DFT results

According to r2SCAN+U ΔSCF, scaled to measurement, monoclinic LiSr3Ca2YMg11N12 in Cm has an estimated energy of the first Ce³⁺ 4f–5d absorption band of 1.82 eV. At the r2SCAN+U ΔSCF, scaled to measurement level, tetragonal Y2ThSiON4 in I4/mcm shows an estimated energy of the first Ce³⁺ 4f–5d absorption band of 1.66 eV.